## dinickel germanide (Ni2Ge) in #189, -2% (0001) biaxial strain
DFT-PBEsol results
electronic density of states near the Fermi level (within about 0.2 eV): 0.357 states/eV per atom
strain-induced change in total energy: 5.336 meV per atom
half-trace of the in-plane stress tensor (compression negative): -3.159 GPa